Calculated properties

IrMgNa2O4 (space group P2/m) was studied in r2SCAN meta-GGA, where its distance to the convex hull equals 6 meV atom⁻¹, its crystal binding energy relative to isolated atoms equals 4.57 eV atom⁻¹, its N(EF) equals 0.29 per eV per atom, its unenhanced Sommerfeld coefficient γ equals 5.44 mJ/(mol K²), its calculated density equals 6.30 g cm⁻³ and its formation energy E_f calculated with spin–orbit coupling (SOC) equals -1.792 eV atom⁻¹. Within r2SCAN meta-GGA, RuLu6O12 (space group R-3) is found to have a heat capacity at 50 K and constant volume of 76 J/(mol K), a heat capacity at 100 K and constant volume of 173 J/(mol K), a heat capacity at 200 K and constant volume of 310 J/(mol K), a heat capacity at 298 K and constant volume of 380 J/(mol K), a heat capacity at 600 K and constant volume of 446 J/(mol K) and a heat capacity at 1000 K and constant volume of 464 J/(mol K). Within r2SCAN meta-GGA, Ti2FeGa (space group P4/mmm) is found to have a distance to the convex hull of 31 meV atom⁻¹, a crystal binding energy relative to isolated atoms of 4.59 eV atom⁻¹, a N(EF) of 0.46 per eV per atom, an unenhanced Sommerfeld coefficient γ of 4.36 mJ/(mol K²) and a calculated density of 6.28 g cm⁻³. Mg17YCa (space group R3m) was studied in r2SCAN meta-GGA, where its distance to the convex hull equals 14 meV atom⁻¹, its crystal binding energy relative to isolated atoms equals 1.89 eV atom⁻¹, its N(EF) equals 0.42 per eV per atom, its unenhanced Sommerfeld coefficient γ equals 18.8 mJ/(mol K²) and its calculated density equals 1.94 g cm⁻³. Ni2PdS4 (space group Fd-3m) was studied in r2SCAN meta-GGA, where its distance to the convex hull equals 49 meV atom⁻¹, its crystal binding energy relative to isolated atoms equals 4.02 eV atom⁻¹, its N(EF) equals 0.45 per eV per atom, its unenhanced Sommerfeld coefficient γ equals 7.42 mJ/(mol K²) and its calculated density equals 5.23 g cm⁻³. Within PBEsol+DMFT, the (010) surface of Zr2CoNi (space group P21/m) (8.0 Å film) is found to have a Sommerfeld coefficient of 8.092 mJ/(mol K²). VTiZrSe6 (space group Cm) was studied in PBEsol+DMFT (remark: doubtful: differences from other cells or methods may come from unequal k-meshes, smearings or other settings), where its Sommerfeld coefficient equals 33.381 mJ/(mol K²). Bi2Au2PdSb2 (space group C2/m) was studied in r2SCAN+rVV10, where its distance to the convex hull equals 91 meV atom⁻¹, its crystal binding energy relative to isolated atoms equals 3.31 eV atom⁻¹, its N(EF) equals 0.39 per eV per atom, its unenhanced Sommerfeld coefficient γ equals 6.37 mJ/(mol K²), its calculated density equals 11.26 g cm⁻³ and its formation energy E_f calculated with spin–orbit coupling (SOC) equals -0.043 eV atom⁻¹. TiVC2 (space group P-6m2) was studied in PET-OMAD-S (machine-learned potential), where its S(298.15 K) equals 52.52 J/(mol K). WTa5 (space group P4/mmm) was studied in r2SCAN meta-GGA, where its distance to the convex hull equals 14 meV atom⁻¹, its crystal binding energy relative to isolated atoms equals 7.99 eV atom⁻¹, its N(EF) equals 1.02 per eV per atom, its unenhanced Sommerfeld coefficient γ equals 14.46 mJ/(mol K²), its calculated density equals 17.08 g cm⁻³ and its formation energy E_f calculated with spin–orbit coupling (SOC) equals -0.031 eV atom⁻¹. Ag2Pt3Sr (space group P6/mmm) was studied in r2SCAN meta-GGA, where its distance to the convex hull equals 54 meV atom⁻¹, its crystal binding energy relative to isolated atoms equals 4.56 eV atom⁻¹, its N(EF) equals 0.31 per eV per atom, its unenhanced Sommerfeld coefficient γ equals 4.38 mJ/(mol K²), its calculated density equals 12.6 g cm⁻³ and its formation energy E_f calculated with spin–orbit coupling (SOC) equals -0.441 eV atom⁻¹. NiBi4 (space group P4/nbm) was studied in r2SCAN+rVV10, where its distance to the convex hull equals 98 meV atom⁻¹, its crystal binding energy relative to isolated atoms equals 2.92 eV atom⁻¹, its N(EF) equals 0.49 per eV per atom, its unenhanced Sommerfeld coefficient γ equals 5.75 mJ/(mol K²), its calculated density equals 11.1 g cm⁻³ and its formation energy E_f calculated with spin–orbit coupling (SOC) equals 0.134 eV atom⁻¹. Au9Pd2Li (space group P-3m1) was studied in PBEsol+DMFT, where its Sommerfeld coefficient equals 8.65 mJ/(mol K²). Ag3SbSe2S2 (space group C2) was studied in r2SCAN+rVV10, where its entropy of lattice vibrations at 50 K equals 74.4 J/(mol K), its entropy of lattice vibrations at 100 K equals 154.4 J/(mol K), its entropy of lattice vibrations at 200 K equals 267.2 J/(mol K), its entropy of lattice vibrations at 298 K equals 340.8 J/(mol K), its entropy of lattice vibrations at 600 K equals 476.8 J/(mol K) and its entropy of lattice vibrations at 1000 K equals 577.6 J/(mol K). Within r2SCAN+U, BiMn2PtO8 (space group Cmmm) is found to have a distance to the convex hull of 93 meV atom⁻¹, a N(EF) of 0.09 per eV per atom, an unenhanced Sommerfeld coefficient γ of 2.6 mJ/(mol K²), a calculated density of 8.06 g cm⁻³ and a formation energy E_f calculated with spin–orbit coupling (SOC) of -1.307 eV atom⁻¹. Within r2SCAN meta-GGA, AgBaSF (space group P4/nmm) is found to have a heat capacity at 50 K and constant volume of 38.4 J/(mol K), a heat capacity at 100 K and constant volume of 68.4 J/(mol K), a heat capacity at 200 K and constant volume of 89.2 J/(mol K), a heat capacity at 298 K and constant volume of 94.8 J/(mol K), a heat capacity at 600 K and constant volume of 98.4 J/(mol K) and a heat capacity at 1000 K and constant volume of 99.2 J/(mol K).